Calculations on SnCdCu2Se3S [Cm] with HSE06 with spin–orbit coupling yield a hole mass in the heaviest direction of 1.1 m_e, a hole density of states mass of 0.79 m_e and an effective density of valence states at 300 K of 1.7e+19 per cm³. Calculations on BaPdZrS3 [P21/m] with HSE06 with spin–orbit coupling yield a hole mass in the heaviest direction of 4.7 m_e, a hole density of states mass of 1.4 m_e and an effective density of valence states at 300 K of 4.3e+19 per cm³.